DFT-r2SCAN predicts that NaCu3Nb4O12 (Im-3) has a unit cell volume of 438.8 Å³ and a number of atoms in the cell of 40.